4H-silicon carbide, Si–Sc defect pair (Si_C–Sc_Si) | r²SCAN | E_bind for Sc_Si⁰ + Si_C⁺¹ ⇌ (Sc_Si–Si_C)⁺¹ (positive means attraction): 0.93 eV | E_bind for Sc_Si⁰ + Si_C⁰ ⇌ (Sc_Si–Si_C)⁰ (positive means attraction): 0.55 eV | E_bind for Sc_Si⁻¹ + Si_C⁰ ⇌ (Sc_Si–Si_C)⁻¹ (positive means attraction): -0.30 eV
CaSn(SO4)2 (space group P-3m1) | r²SCAN + spin-orbit coupling | spin-splitting energy ΔE (VB): 0.00 meV | spin-splitting parameter α of the valence band: 0.00 eV Å | SOC-induced conduction-band spin splitting: 0.00 meV | spin-splitting coefficient αCB: 0.00 eV Å
FrFe2Se3 (space group Cmcm) | r²SCAN+rVV10 | splitting between the top valence band and the next same-spin band: 0.00 eV
TaPd3 (space group Pm-3m) | r²SCAN (remark: the magnetic order is undecided) | maximum local moment m_max: 0.49 Bohr magnetons | saturation magnetic polarisation Js: 0.17 T | magnitude of the spin polarization at the Fermi level: 71 % | energetic preference for ferromagnetism over the lowest-lying alternative ordering: 5 meV per magnetic atom
dysprosium oxytelluride (Dy2O2Te) (space group I4/mmm) | HSE06 | high-frequency dielectric constant: 6.18 | index of refraction (n): 2.49 | optical birefringence: 0.308 | reflectivity below the band gap: 0.182 | electronic dipole polarizability: 14.4 Å³ per formula unit
Bi1.75Cr0.25Te3 (space group R-3m), random alloy | r²SCAN+rVV10 | V/N: 34 Å^3/atom
EuFe2(SeO3)4 (space group P2/m), 57Fe Mössbauer spectrum | r²SCAN | ⟨δ⟩ relative to α-Fe: 0.64 mm/s
Hf2NiPd3Al2 (space group P3m1) | r²SCAN | stiffness coefficient c11: 254 GPa | stiffness coefficient c12: 130 GPa | stiffness coefficient c13: 115 GPa | stiffness coefficient c33: 264 GPa | stiffness coefficient c44: 52.7 GPa | stiffness coefficient c14: 5.8 GPa
hexagonal GeSb4Te7 (space group P-3m1), Te migration by the vacancy mechanism, charge: -2, path: the easiest | HSE06 on a learned potential's paths | migration barrier: 0.94 eV
Si3Ge(112) [diamond structure (110)]/La2TiO5(100) interface, coincidence cell 2 | r²SCAN+rVV10 | ideal work of separation: 2.21 J/m^2 | minimum atom–atom distance between film and substrate: 1.69 angstrom | interface dipole barrier: 2.83 eV
Cs2Ac2Ti3O10 (space group I4/mmm) | r²SCAN + spin-orbit coupling | spin-splitting energy ΔE (VB): 0.00 meV | spin-splitting parameter α of the valence band: 0.00 eV Å | SOC-induced conduction-band spin splitting: 0.00 meV | spin-splitting coefficient αCB: 0.00 eV Å
Y6Te2Se (space group C2/m) | r²SCAN+rVV10 | colour parameter L*: 74 | CIE a*: -1 | b*: 9 | CIELAB chroma C*: 9